Calculated properties

half-Heusler ScPdSb / DFT (PBEsol) / unit cell volume: 249.1 Å³ / number of atoms in the cell: 12
cubic PtCuNi (#216) / DFT (PBEsol) / unit cell volume (12 atoms): 170.8 Å³ / volume per atom: 14.23 Å³
trigonal ordered In<sub>0.25</sub>Ga<sub>0.75</sub>As<sub>0.75</sub>Sb<sub>0.25</sub> (#156) / DFT (PBEsol) / unit cell volume (8 atoms): 204.5 Å³
MgPtTlSi (P63mc) / PET-OMAD-S (machine-learned potential) / unit cell volume (Z = 2): 170.2 Å³
orthorhombic CsCuScS<sub>3</sub> (#63) / DFT (r2SCAN) / unit cell volume (24 atoms): 586.3 Å³ / volume per atom: 24.43 Å³
tetragonal FeAu<sub>5</sub>Ag<sub>2</sub> (#139) / DFT (PBEsol) / unit cell volume: 261.1 Å³ / number of atoms in the cell: 16
rhombohedral Y<sub>6</sub>VO<sub>12</sub> (#148) / DFT (r2SCAN) / unit cell volume (hexagonal axes, Z = 3): 748.4 Å³
cubic Ba<sub>2</sub>AuP (#225) / r2SCAN+rVV10 / unit cell volume (16 atoms): 478.6 Å³
Rb2ThMo3O12 (C2/c) / DFT (r2SCAN) / unit cell volume: 1190 Å³ / number of formula units Z: 4
monoclinic Nb<sub>2</sub>Pt (#12) / optPBE-vdW / unit cell volume: 103.4 Å³ / number of atoms in the cell: 6 / volume per atom: 17.23 Å³
perovskite KMgF<sub>3</sub> / PET-MAD-S 1.6+D3(BJ) (machine-learned potential) / unit cell volume: 62.01 Å³ / number of atoms in the cell: 5
rhombohedral MgZn<sub>3</sub>Se<sub>4</sub> (#166) / DFT (PBE) / unit cell volume (hexagonal axes): 474.0 Å³ / number of formula units Z: 3 / volume per atom: 19.75 Å³
monoclinic TeO<sub>2</sub> (#14) / rev-vdW-DF2 / unit cell volume (12 atoms): 184.9 Å³
rhombohedral ordered Ga<sub>0.75</sub>Al<sub>0.25</sub>Sb (#160) / DFT (PBEsol) / unit cell volume (hexagonal axes, 24 atoms): 690.8 Å³
ZnO (F-43m) / DFT (PBE) / unit cell volume (8 atoms): 98.53 Å³
monoclinic WMoSe<sub>4</sub> (#9) / optB88-vdW / unit cell volume: 513.4 Å³ / number of formula units Z: 4